[r²SCAN] Nb4VGa3 (I4/mcm): E_hull = 19 meV per atom, cohesive energy per atom = 5.27 eV per atom, N(EF) = 0.55 per eV per atom, bare linear specific-heat coefficient γb = 10.32 mJ/(mol K²), theoretical density = 8.08 g/cm^3